Within Meep, on r2SCAN+U with the gap of HSE06, Mg4V2O9 (P-3c1) is found to have a wire grid's extinction ratio at 365 nm of 0.6 dB and a wire grid's transmittance at 365 nm of 96 %. HoB (Cmcm) was studied in Meep, on r2SCAN, where its wire grid's extinction ratio at 365 nm equals 15.7 dB and its wire grid's transmittance at 365 nm equals 64 %.